When ZrNbSi (P3m1) is calculated with r2SCAN meta-GGA, the electronic DOS in a window of about ±0.2 eV centered on the Fermi energy is 0.593 states/eV per atom, the average electron speed at the Fermi level is 4.702 10⁵ m/s, the Voigt–Reuss–Hill shear modulus is 41.97 GPa, the aggregate Young's modulus Y (VRH) is 113.0 GPa, the elastic constant C11 is 182.3 GPa and the elastic constant C12 is 76.87 GPa.
We ran r2SCAN, of the electrons alone on BeB2S4 (Pc) and found that its optical index n is 2.444 and its double refraction is 0.052.